r2SCAN+rVV10 gives BiCu2Te3 in Cc a mean net atomic charge of Bi from Bader analysis of 0.66 e, a mean net atomic charge of Cu from Bader analysis of 0.21 e and a mean net atomic charge of Te from Bader analysis of -0.36 e.
SevenNet-0 (machine-learned potential) predicts that CdB2SiO6 in R-3 (remark: without LO-TO splitting) has a top zone-centre optical mode of 1213 cm⁻¹.